DFT results

Zr4NiGe in I422
functional: DFT (LDA)
DOS near E_F (about ±0.2 eV): 1.183 states/eV per atom

tetragonal CuMgP in P4/nmm
functional: DFT-r2SCAN
Debye characteristic temperature from elastic data: 452.3 K

film of tantalum nitride (10-10) (P-62m) on orthorhombic silver selenate (001)
functional: r2SCAN+rVV10
remark: this method failed a lab check: work of separation
work of separation W_sep: 4.42 J/m²

SrVSeO6 in P-31c, at 300 K
functional: DFT-r2SCAN
a-axis κ_ph within one 100 nm crystallite: 4.1 W m-1 K-1
κ_L along b in a single 100 nm grain: 4.1 W m-1 K-1
c-axis κ_ph within one 100 nm crystallite: 2.2 W m-1 K-1

rhombohedral Al7GaO12 in R-3
functional: DFT-r2SCAN
∂E_g/∂p: 48.6 meV/GPa
calculated band-gap deformation potential dE_g/d ln V: -12.3 eV
inverse volume compressibility: 254 GPa

tetragonal Co4Fe in I4/m
functional: DFT-r2SCAN
DOS near E_F (about ±0.2 eV): 0.680 states/eV per atom
spin polarization near E_F: -62.30 %
maximum site-projected spin moment: 2.907 μ_B

rhombohedral W2Ti3 in R-3m
functional: SevenNet-0 (machine-learned potential)
lowest optical phonon frequency at Γ (imaginary shown as negative): 62.57 1/cm

monoclinic CdBiO2Cl in P21/m, structure relaxed with r2SCAN+rVV10
functional: CAM-B3LYP
calculated minimum vertical gap between the valence and conduction bands: 7.20 eV

LaNiGe in P4/nmm, (100) surface, 10.5 Å film
functional: MACE-MPA-0 (machine-learned potential)
γ_surf: 0.88 J/m²

cubic AlLiCs2Cl6 in Fm-3m
functional: DFT (LDA)
average electron effective mass: 0.52 m0

film of cubic lead sulfide (110) on cuprite cuprous oxide (110)
functional: r2SCAN+rVV10
shortest nearest-neighbour distance across the interface: 2.12 Å

Ba2Zn7In in P-4m2
functional: DFT-r2SCAN
occupation n_5p per Ba atom: 6.0
occupied Ba 5p band center relative to the Fermi level: -13.55 eV
occupation n_3d per Zn atom: 10
occupied Zn 3d band center relative to the Fermi level: -7.31 eV
occupation n_5s per In atom: 1.7
occupied In 5s band center relative to the Fermi level: -5.38 eV

eta-Hf3N2
functional: DFT-r2SCAN
elastic constant C11: 441 GPa
elastic constant C12: 106 GPa
elastic constant C13: 124 GPa
elastic constant C33: 415 GPa
elastic constant C44: 143 GPa
elastic constant C14: -25.5 GPa

Sc3ZrC2Se2 in P3m1
functional: DFT-r2SCAN
daylight transmission at 10 nm thickness: 33 %
width of the photon-energy range with hyperbolic dispersion: 0.63 eV
mean imaginary part of the interband dielectric function from 800 to 2500 nm: 3.0

rhombohedral Cu2Ni6Co2H5 in R-3m
functional: DFT-r2SCAN
bulk modulus B_0: 198 GPa

monoclinic dibarium titanate, F incorporated on the O sublattice, site multiplicity 4, Wyckoff letter e, coordinates 0.28 0.01 0.57
functional: DFT-HSE06
remark: further charges may be stable
full width at half maximum of the emission band at 300 K for hole capture at charge 0: 0.78 eV

a-SiO2/largely crystalline HfO2 stack with a dipole layer of 75% Tb/25% Sc oxide
functional: DFT-r2SCAN
remark: a learned potential made the glass
V_th shift: -0.254 V
thickness increase: 2.485 Å
relative energy per cation (crystalline oxide = 0): -0.027 eV

NiZrSe5 in Pmn21
functional: HSE06+D3
theoretical density: 6.19 g/cm³

monoclinic C4H14CdCl4N2 in P21/c, valence-band holes
functional: HSE06+SOC
maximum power factor divided by relaxation time at 300 K: 13 ×10¹⁰ W/(m K² s)
maximum power factor divided by relaxation time at 600 K: 16 ×10¹⁰ W/(m K² s)
maximum power factor divided by relaxation time at 900 K: 16 ×10¹⁰ W/(m K² s)

orthorhombic PtY2Sb in Amm2
functional: r2SCAN+rVV10
worst-axis ρ_0λ: 39.7 ×10⁻¹⁶ Ω m²

Zr3Cu4Ge6 in I4/mmm
functional: DFT-r2SCAN
partial DOS of Zr 4d states at E_F per eV and Zr atom: 0.46
partial DOS of Cu 3d states at E_F per eV and Cu atom: 0.073
partial DOS of Ge 4s states at E_F per eV and Ge atom: 0.017
partial DOS of Ge 4p states at E_F per eV and Ge atom: 0.18

orthorhombic TiNi2Te2 in Pmma
functional: DFT-r2SCAN
remark: the magnetic order is undecided
largest site-resolved magnetic moment: 0.21 μ_B
magnetic polarization J: 0.00 T
Fermi-level spin polarization magnitude: 0.00 %
FM stabilisation energy against the most favourable competing order: -4 meV per magnetic atom

tetragonal Pd9Zr2Te in P4/mmm
functional: DFT-r2SCAN
partial DOS of Zr 4d states at E_F per eV and Zr atom: 0.41
partial DOS of Pd 4d states at E_F per eV and Pd atom: 0.30
partial DOS of Te 5s states at E_F per eV and Te atom: 0.024
partial DOS of Te 5p states at E_F per eV and Te atom: 1.37

YGeF7 in P21, at 300 K
functional: DFT-r2SCAN
50% quantile of the κ_L-weighted phonon frequency distribution: 72 1/cm
90% quantile of the κ_L-weighted phonon frequency distribution: 300 1/cm

tetragonal Pd3IrCa2Si4 in P-4m2
functional: DFT-r2SCAN
cell volume per atom: 17.1 A^3/atom

cubic CsPbF3 in Pm-3m, electrons
functional: r2SCAN+SOC
thermopower at 300 K for a doping level of 1e+18 cm⁻³: -371 uV/K
thermopower at 300 K for a doping level of 1e+19 cm⁻³: -185 uV/K
thermopower at 300 K for a doping level of 1e+20 cm⁻³: -57 uV/K

monoclinic BiGdSr2O6 in P21/c, at T = 300 K
functional: DFT-r2SCAN
ω at 50% κ_ph accumulation (100 nm grains): 60 1/cm
ω at 90% κ_ph accumulation (100 nm grains): 178 1/cm

tetragonal Pt4V3Ta in I4/mmm
functional: PET-OMAD-S (machine-learned potential)
cell volume per atom: 14.3 A^3/atom

cubic AlYF6 in Fm-3m, +1.5% isotropic strain within the (001) plane
functional: DFT-r2SCAN
lowest optical phonon frequency at Γ (imaginary shown as negative): 43.76 1/cm
orientationally averaged electronic relative permittivity ε_r,∞: 1.880
orientationally averaged refractive index in the long-wavelength limit: 1.371
birefringence Δn (n_e − n_o): -0.002

tetragonal AlIn7As8 in I-4m2, Sn incorporated on the In sublattice (site 2 of 2), sublattice concentration 1/14
functional: DFT-PBEsol
calculated energy of the lowest unoccupied state relative to the highest occupied state: 0.000 eV

Nb3Fe in Pm-3n
functional: DFT-r2SCAN
absorption cross section per unit volume of a small sphere in water from 400 to 700 nm: 11 μm²/μm³
absorption cross section per unit volume of a small sphere in water from 700 to 1350 nm: 2.3 μm²/μm³

monoclinic Cd2Br3F in C2/m
functional: r2SCAN+rVV10
nearest-neighbour Cd–F distance: 2.24 Å
nearest-neighbour Cd–Br distance: 2.70 Å